crystal  symmetry  system  functional  result
Mo2MgO4  Fd-3m  -  GW (G0W0@r2SCAN)  computed least direct gap 2.29 eV; computed band gap with spin-orbit coupling 2.29 eV; quasiparticle weight at valence top 0.72; quasiparticle weight at conduction bottom 0.72
Mg3ZnO4  P4/nmm  -1.5% biaxial strain in the (001) plane  vdW-DF-cx  computed smallest direct gap 3.455 eV